| crystal | symmetry | case | theory | remark | result |
|---|---|---|---|---|---|
| Ca3Cu7Al2 | R-3m | - | r²SCAN | - | bulk modulus B0 80 GPa |
| HfWO5 | C2/m | Cm order with 71% unlike pairs | r²SCAN | - | volume per atom 14.1 A^3/atom |
| RbCeMnSe3 | Cmcm | - | r2SCAN+rVV10 | - | electron effective mass along [001] 3.2 mₑ |
| Zr5NbC5 | C2/m | - | r2SCAN+D3(BJ)-ATM | - | volume per atom 13.7 A^3/atom |
| Nb2W2CN3 | Pm | - | r²SCAN | - | bulk resistivity at room temperature 19.4 micro-ohm cm |
| Sc3Ni20B6 | Fm-3m | - | r²SCAN | - | C11 352 GPa; C12 160 GPa; C44 92.1 GPa |
| YHgTl | P-3m1 | - | r²SCAN | - | formation energy per atom -0.43 eV/atom |
| W2Mo3S9Se | Cm | nanosheet, 1 layer | r²SCAN | doubtful | surface electron affinity 4.07 eV |